Computed values

compound  space group  system  method  computed band gap [eV]
Cd2SnZn2Te5  Cc  -  DSH  1.6
RhCu3Al6  P3m1  (11-20) surface, 8.3 Å film  HSE06  0.0
BiGa(SeO3)3  P2_12_12_1  -  HSE06  5.1
ordered Ga0.5Al0.5As  P3m1  -  HSE06  1.6
zeta phase FeZn13  -  -  HSEsol  0.0
BeZn4SeTe4  Imm2  -  HSE06  2.3
KLiTiF6  P2_1/c  -  TASK  6.0
MoMnFeGa  F-43m  -  WC  0.0
CsBr3 (caesium tribromide)  R-3m  -  r2SCAN0  4.3
La2RhCuAu  P2_1/m  -  r2SCAN  0.0
NbCo2Rh  P4/mmm  -  r2SCAN  0.0
C6H16F4N2Si  P2_1  -  HSE06  8.2